First-principles data

## CdHgSe2 [R-3m]
PET-OMAD-S (machine-learned potential) results
volume of the conventional unit cell (hexagonal axes): 271.0 Å³
number of formula units Z: 3

## LiVF3 [R-3]
r2SCAN+rVV10 results
volume of the conventional unit cell (hexagonal axes, Z = 6): 313.2 Å³

## Pb2CdS2Se [P3m1]
PET-OMat-S (machine-learned potential) results
unit-cell volume: 155.1 Å³
number of formula units Z: 1
volume per atom: 25.86 Å³

## WN [P63/mmc]
MACE-MPA-0 (machine-learned potential) results
unit cell volume: 39.78 Å³
number of formula units Z: 2

## HfZrNi12Sb2 [I4/mmm]
DFT-PBEsol results
unit cell volume: 399.3 Å³
number of formula units Z: 2

## Ag2CdPbS2Se2 [Fmm2]
PET-OMAD-S (machine-learned potential) results
unit cell volume: 838.8 Å³
number of formula units Z: 4

## rhombohedral germanium(II) telluride
MACE-MPA-0 (machine-learned potential) results
cell volume (hexagonal axes, 6 atoms): 171.5 Å³

## SrV2O4Se2 [P1]
DFT-r2SCAN results
unit cell volume (Z = 2): 294.1 Å³